| Compound | Symmetry | Theory | Result |
|---|---|---|---|
| film of LaTe(100) on Ti3SiC2(0001) | - | r2SCAN+rVV10 | work of separation 2.02 J/m²; shortest distance across 2.97 Å; contact potential -2.16 eV |
| CeY3Pa4C8 | R-3m | HSE06 hybrid DFT | net moment 0.0 μB/atom |